PBEsol run on Ba1 I1 Na1 O6 Sr1 [No. 146] finished: static dielectric constant ε0 = 8.5
r2SCAN run on cubic Tm2O3 finished: static dielectric constant ε0 = 12.2 [lab value: static permittivity = 12.6 (polycrystal, 298 K)]
r²SCAN and r²SCAN+rVV10 run on tetragonal CsAuCl3 perovskite [I4/mmm] finished: static dielectric constant ε0 = 13.6
r2SCAN run on Ga1 H4 Na1 [No. 63] finished: static dielectric constant ε0 = 6.5
PBEsol run on Lu2TaNbO8 [P2] finished: static dielectric constant ε0 = 18.0
r²SCAN+D4 run on Bi2 Mo2 O9 [No. 14] finished: static dielectric constant ε0 = 34.3 [lab value: static permittivity = 38 (ceramic, at microwave frequency)]
r²SCAN, with HSE06's ε∞ run on Gd3 O6 Y1 [No. 148] finished: static dielectric constant ε0 = 13.2
r2SCAN run on ordered Sr0.25Ca0.75SnO3 [No. 6] finished: static dielectric constant ε0 = 16.2